First-principles data

hexagonal Cu₅₄Au₁₁(101̄0) [P6̄] / RPBE / hydrogen adsorption energy calculated with the RPBE functional: -0.20 eV / adsorption energy of OH calculated with the RPBE functional: -0.21 eV / E_ads(H) − E_ads(OH) (RPBE): 0.01 eV
cubic Pd₄Al [P2₁3], palladium-site nickel (site 1 of 2), 6.25% Ni substitution / r²SCAN / lattice constant a: 6.612 Å / ⟨d⟩ from the doped site to its 12 NNs: 2.626 Å / atomic volume change ΔΩ/Ω0: -1.689 %
Ca9In4 [I4/m] / r²SCAN / single-crystal elastic constant C16: -2.7 GPa
monoclinic ThICl₃ [C2/m] / r2SCAN+rVV10 / theoretical band gap: 3.5 eV